Simulation summary

CaSn5Te6 [C2/m]
functional: PET-OMat-S (machine-learned potential)
ΔHf: -0.51 eV per atom

TaFeNi2 [P4/mmm]
functional: r²SCAN
optical dielectric constant (real part, 633 nm): 13
imaginary relative permittivity (2nk) at 633 nm: 32

La6TaO12 [R-3], (21-34)-oriented surface
functional: r²SCAN
surface formation energy: 0.80 J/m²

LaNiSnGe [Cmcm]
functional: OFR2
remark: doubtful: it includes the strain energy of another functional's geometry
ΔHf: -0.76 eV per atom

Mg2Al2Te2Se3 [P-3m1], at 300 K
functional: r2SCAN+rVV10
median speed of the phonons responsible for heat conduction along the hardest heat-flow direction: 1.1 km/s
median τph (heat carriers, lowest-κ direction): 51 ps

SrCa5Mg3 [P6_3/mcm]
functional: r²SCAN
unscreened intraband plasma energy: 3.12 eV
minimum Drude plasma frequency over polarization directions: 2.93 eV
lowest volume plasmon energy Ep: 9.12 eV
LSPR quality factor −ε′/ε″ (λ = 633 nm): 2.0
solar absorptance of an opaque sample: 25 %
T_vis of a 10 nm film: 58 %

BaSrHfS4 [P21/m]
functional: MS1
calculated energy gap: 3.02 eV

CrMn2AsN [I-42m]
functional: r²SCAN
3d orbital population per Cr atom (occupied states): 4.8
Cr 3d-band center vs. EF (occupied states): -2.49 eV
3d orbital population per Mn atom (occupied states): 5.5
Mn 3d-band center vs. EF (occupied states): -3.46 eV
4s orbital population per As atom (occupied states): 1.7
As 4s-band center vs. EF (occupied states): -11.91 eV

La7Ir5 [C2/m]
functional: r²SCAN
calculated Eg^SOC: 0.00 eV

CaBiUO2 [I4mm]
functional: r²SCAN
average QTAIM charge of Ca: 1.52 e
average QTAIM charge of Bi: -1.14 e
average QTAIM charge of U: 2.27 e
average QTAIM charge of O: -1.33 e

Ag2SnSe2S [Cmc21], holes
functional: HSE06+SOC
largest ratio of power factor to scattering time at 300 K: 9.7 ×10¹⁰ W/(m K² s)
largest ratio of power factor to scattering time at 600 K: 25 ×10¹⁰ W/(m K² s)
largest ratio of power factor to scattering time at 900 K: 39 ×10¹⁰ W/(m K² s)

La3Sn4 [Cmcm]
functional: r²SCAN
magnetic moment: 0.00 μ_B/atom